DFT results

Formula  Symmetry  Method  Result  measured
Zr3N2  P-3m1  r2SCAN  E_above_hull 72 meV atom⁻¹; cohesive energy of the solid 6.87 eV/atom; D(EF) 0.50 per eV per atom; Sommerfeld constant without mass enhancement 5.90 mJ/(mol K²); density 6.92 g cm⁻³  -
NbPo2  R3m  r2SCAN+rVV10  E_above_hull 20 meV atom⁻¹; cohesive energy of the solid 4.12 eV/atom; D(EF) 0.22 per eV per atom; Sommerfeld constant without mass enhancement 1.53 mJ/(mol K²); density 9.37 g cm⁻³; E_form (SOC) -0.131 eV/atom  -
CeBi2O4Te  P4/mmm  r2SCAN+U  E_above_hull 19 meV atom⁻¹; D(EF) 0.32 per eV per atom; Sommerfeld constant without mass enhancement 6.08 mJ/(mol K²); density 8.72 g cm⁻³  -
ScHfPd4  C2/m  r2SCAN  E_above_hull 86 meV atom⁻¹; cohesive energy of the solid 5.27 eV/atom; D(EF) 0.58 per eV per atom; Sommerfeld constant without mass enhancement 8.16 mJ/(mol K²); density 10.69 g cm⁻³; E_form (SOC) -0.802 eV/atom  -
ScNbFe2  P4/mmm  r2SCAN  E_above_hull 160 meV atom⁻¹; cohesive energy of the solid 4.91 eV/atom; D(EF) 0.32 per eV per atom; Sommerfeld constant without mass enhancement 3.00 mJ/(mol K²); density 6.95 g cm⁻³  -
lanthanum manganite (LaMnO3)  C2/c  r2SCAN+U  E_above_hull 0.0 meV atom⁻¹; D(EF) 0.05 per eV per atom; Sommerfeld constant without mass enhancement 0.60 mJ/(mol K²); density 6.64 g cm⁻³  LaMnO3 (pseudocubic distorted perovskite, Pnma): density = 6.89 g/cm³ (calculated from crystal structure)
IrAu8  I4/mmm  r2SCAN  E_above_hull 162 meV atom⁻¹; cohesive energy of the solid 3.67 eV/atom; D(EF) 0.53 per eV per atom; Sommerfeld constant without mass enhancement 11.34 mJ/(mol K²); density 19.06 g cm⁻³; E_form (SOC) 0.149 eV/atom  -
CuZnAs  F-43m  r2SCAN  E_above_hull 88 meV atom⁻¹; cohesive energy of the solid 2.81 eV/atom; D(EF) 0.23 per eV per atom; Sommerfeld constant without mass enhancement 1.62 mJ/(mol K²); density 7.08 g cm⁻³  -